Simulation summary

Heusler FeCo2In (space group Fm-3m) | r2SCAN | magnetic moment: 5.48 μB per formula unit
Rb2MnCl4 (space group I4/mmm) | MGGAC (remark: not the ground state) | magnetic moment: 5.00 μB per formula unit
FrBaRhH6 (space group F-43m) | r2SCAN | magnetic moment: 0.00 μB per formula unit
Y2AgV9S18 (space group C2/m) | r2SCAN (remark: the magnetic order is undecided) | magnetic moment: 12.0 μB per formula unit